Formula & Method & Remark & n-SBH [eV] & p-SBH [eV] \\
\hline
cubic LaRu$_{2}$(110) on cubic aluminum phosphide (110) & r²SCAN+rVV10 with HSE06 band edges & this method failed a lab check: a barrier's change between two metals on one substrate & 0.72 & 1.55 \\